DFT results

Ta₃BiO₉ (P2₁/m) | r²SCAN | average electronic dielectric constant: 5.51
Zr2Pd2InSb (I-42d) | r²SCAN | average electronic dielectric constant: 19.67
GeTe (Pnma) | r²SCAN+rVV10 and r²SCAN | average electronic dielectric constant: 17.84 [lab value: GeTe (R3m): electronic permittivity = 36 (295 K)]
CuN₃ (copper(I) azide) (I4₁/amd) | r²SCAN+rVV10 and r²SCAN | average electronic dielectric constant: 6.74